EAM (force field) gives TaCu$_5$Au$_4$ [C2/m] (remark: without LO-TO splitting) a highest-frequency Γ mode without LO–TO splitting of 212 1/cm.
DFT (PBEsol) predicts that TiRu$_3$Al$_2$ [Cmmm] (remark: without LO-TO splitting) has a highest-frequency Γ mode without LO–TO splitting of 345 1/cm.
DFT (PBEsol) gives Mg$_5$ZnO$_6$ [P4/mmm] (remark: without LO-TO splitting) a highest-frequency Γ mode without LO–TO splitting of 648 1/cm.
DFT (PBEsol) gives BaCdIn$_3$ [I$\bar{4}$m2] (+2% strain along [100], no Poisson relaxation) (remark: without LO-TO splitting) a highest-frequency Γ mode without LO–TO splitting of 156 1/cm.
PET-OMat-S (machine-learned potential) gives VPt$_3$ [Pm$\bar{3}$m] (uniaxial [111] strain of +1%) (remark: without LO-TO splitting) a highest-frequency Γ mode without LO–TO splitting of 175 1/cm.
HSE06 hybrid DFT predicts that ordered Cs$_{0.5}$Rb$_{0.25}$K$_{0.25}$F [P2/m] (lattice fixed to that of Cs$_2$RbTlF$_4$) (remark: without LO-TO splitting) has a highest-frequency Γ mode without LO–TO splitting of 230 1/cm.
Experimentally, unstrained SiC (15R, R3m) has a highest zone-centre phonon of 965 cm⁻¹ (Raman). r2SCAN meta-GGA predicts that 15R-SiC [R3m] (+1.6% biaxial strain in the (11-20) plane, other dimensions held) (remark: without LO-TO splitting) has a highest-frequency Γ mode without LO–TO splitting of 908 1/cm.
EAM (force field) predicts that TiCo3Pd5 [Imm2] (remark: without LO-TO splitting) has a highest-frequency Γ mode without LO–TO splitting of 274 1/cm.
DFT (PBEsol) predicts that Sr$_3$PbSe$_4$ [P4/mmm] (remark: without LO-TO splitting) has a highest-frequency Γ mode without LO–TO splitting of 156 1/cm.
r2SCAN meta-GGA gives SrScPO [Pmc2$_1$] (remark: without LO-TO splitting) a highest-frequency Γ mode without LO–TO splitting of 594 1/cm.
MACE-MPA-0 (machine-learned potential) predicts that Ca2Sn3Al [Cm] (on the lattice of Ca2Ga3Al) (remark: without LO-TO splitting) has a highest-frequency Γ mode without LO–TO splitting of 336 1/cm.
HSE12s predicts that CoRu$_3$ [C2/m] (remark: without LO-TO splitting) has a highest-frequency Γ mode without LO–TO splitting of 244 1/cm.